## AlGaN₃Sc [P3m1]
PET-MAD-S 1.6 (machine-learned potential) results
bulk modulus: 237 GPa

## Al₃FeO₆ [Cm]
r²SCAN+U results
bulk modulus: 193 GPa